Calculations on Cl on the B site in Ba2Pt6BGe in R-3m, #166 (on 1 of 4 sublattice sites) with HSE06 yield a substitution energy E_sub of 2.96 eV.
Calculations on Hf4ZnGe (hafnium zinc germanide) in P4/mcc, #124 with r2SCAN yield a N_5d(EF) of Hf in states/(eV·Hf atom) of 1.04, a N_3d(EF) of Zn in states/(eV·Zn atom) of 0.026, a N_4s(EF) of Ge in states/(eV·Ge atom) of 0.027 and a N_4p(EF) of Ge in states/(eV·Ge atom) of 0.19.